Computed values

Within HSE, CdCr2SnO6 (R3) is found to have a theoretical lowest direct bandgap of 3.89 eV and a theoretical electronic band gap Eg with SOC included of 3.60 eV.

Within HSE, Cs3 F2 H1 (P-3m1, trigonal) is found to have a theoretical lowest direct bandgap of 4.64 eV and a theoretical electronic band gap Eg with SOC included of 4.29 eV.

Sr2YAsO6 (Fm-3m) was studied in HSE, where its theoretical lowest direct bandgap equals 5.83 eV and its theoretical electronic band gap Eg with SOC included equals 5.82 eV.

Sr2FeAuO6 (C2/m) was studied in HSE, where its theoretical lowest direct bandgap equals 2.20 eV and its theoretical electronic band gap Eg with SOC included equals 2.07 eV.